r2SCAN+rVV10 with HSE06 band edges predicts that Sn(In) in AgIn5Se8 (space group #111) (defect at 4m (0, 0.5, 0.25), formation energy minimized over allowed chemical potentials) has a formation energy with Fermi level in mid gap of 0.30 eV.
r2SCAN with HSE06 band edges gives S(F) in Sr2TeF2 (space group #139) (defect formation energy minimized over growth conditions) (remark: further charges may be stable) a formation energy with Fermi level in mid gap of 1.15 eV.
r2SCAN with HSE06 band edges gives Mg(Ga) in ZnInGaO4 (space group #63) (defect formation energy minimized over growth conditions) (remark: further charges may be stable) a formation energy with Fermi level in mid gap of 1.26 eV.
r2SCAN with HSE06 band edges predicts that V(B) in KB21H18 (space group #5) (equilibrated with the material's decomposition phases, lattice site 4c (0.24, 0.19, 0.37)) has a formation energy with Fermi level in mid gap of 1.64 eV.
r2SCAN with HSE06 band edges gives N on S's site in CdGa4P4S (space group R3m) (in the growth that favours it most) a formation energy with Fermi level in mid gap of 1.19 eV.
r2SCAN with HSE06 band edges predicts that Ca(Hf) in perovskite CaHfS3 (defect formation energy minimized over growth conditions) (remark: further charges may be stable) has a formation energy with Fermi level in mid gap of 1.07 eV.
r2SCAN with HSE06 band edges gives V(O) in Sr2LaGaO5 (space group #69) (8e site at (0.25, 0.25, 0), most favorable growth conditions for the defect) (remark: further charges may be stable) a formation energy with Fermi level in mid gap of 0.09 eV.
r2SCAN with HSE06 band edges gives Te(Sb) in Ca3SbBO3 (space group #194) (defect formation energy minimized over growth conditions) a formation energy with Fermi level in mid gap of 0.35 eV.
r2SCAN with HSE06 band edges gives V(O) in α-BiAsO4 (4e site at (0.36, 0.6, 0.03), most favorable growth conditions for the defect) a formation energy with Fermi level in mid gap of 0.72 eV.
r2SCAN with HSE06 band edges gives N(S) in ordered ZnTe0.5S0.5 (space group #8) (Wyck. 2a, frac. coords. 0.18 0 0.05, most defect-favoring growth limit) a formation energy with Fermi level in mid gap of 1.24 eV.
r2SCAN with HSE06 band edges gives N(S) in PtS (space group #84) (defect formation energy minimized over growth conditions) a formation energy with Fermi level in mid gap of 3.39 eV.
r2SCAN+rVV10 with HSE06 band edges gives Tm(In) in In3AsSe6 (space group #2) (Wyckoff position 2i (0.35, 0.64, 0.64), at the chemical potential limit that most favours the defect) a formation energy with Fermi level in mid gap of 0.31 eV.
r2SCAN with HSE06 band edges gives Ni(V) in BaV8O21 (space group #2) (Wyckoff position 2i (0.46, 0.18, 0.08), at the chemical potential limit that most favours the defect) (remark: further charges may be stable) a formation energy with Fermi level in mid gap of 3.25 eV.
r2SCAN with HSE06 band edges predicts that Vac(O) in Sr2BiV3O11 (space group #2) (Wyckoff position 2i (0.47, 0.66, 0.41), at the chemical potential limit that most favours the defect) (remark: further charges may be stable) has a formation energy with Fermi level in mid gap of -0.41 eV.
r2SCAN with HSE06 band edges predicts that V(Y) in YSc2N3 (space group #164) (defect formation energy minimized over growth conditions) has a formation energy with Fermi level in mid gap of 5.12 eV.
r2SCAN+rVV10 with HSE06 band edges predicts that V(Hg) in Hg2CdS3 (space group #9) (Wyck. 4a, frac. coords. 0 0.25 0.5, most defect-favoring growth limit) (remark: further charges may be stable) has a formation energy with Fermi level in mid gap of 1.68 eV.
r2SCAN with HSE06 band edges gives a vanadium-for-Sc substitution in orthorhombic Sc2Mo3O12 (defect formation energy minimized over growth conditions) (remark: further charges may be stable) a formation energy with Fermi level in mid gap of 0.08 eV.
r2SCAN with HSE06 band edges predicts that C(As) in CaCuAs (space group #194) (defect formation energy minimized over growth conditions) has a formation energy with Fermi level in mid gap of 2.03 eV.
r2SCAN+rVV10 with HSE06 band edges predicts that V(Se) in As2Te2Se (space group #166) (defect formation energy minimized over growth conditions) (remark: further charges may be stable) has a formation energy with Fermi level in mid gap of 0.96 eV.
r2SCAN+rVV10 with HSE06 band edges gives interstitial H in PtO2N2 (space group R-3m) (in equilibrium with the phases into which the crystal would decompose) a formation energy with Fermi level in mid gap of 0.98 eV.
r2SCAN+rVV10 with HSE06 band edges gives interstitial H in CsSnSe3 (space group P-1) (in the growth that favours it most) a formation energy with Fermi level in mid gap of 1.12 eV.
r2SCAN with HSE06 band edges predicts that Ga(Si) in paracelsian-type SrGa2Si2O8 (4e site at (0.06, 0.08, 0.74), most favorable growth conditions for the defect) (remark: further charges may be stable) has a formation energy with Fermi level in mid gap of 1.11 eV.
r2SCAN with HSE06 band edges gives N(O) in Sr3GeO5 (space group #130) (Wyckoff position 16g (0.16, 0.58, 0.4), chemical potential limit giving the lowest defect formation energy) a formation energy with Fermi level in mid gap of 1.64 eV.
r2SCAN+rVV10 with HSE06 band edges predicts that Cr on Mg's site in AgMg2AlSe4 (space group I-42m) (in the growth that favours it most) has a formation energy with Fermi level in mid gap of 1.20 eV.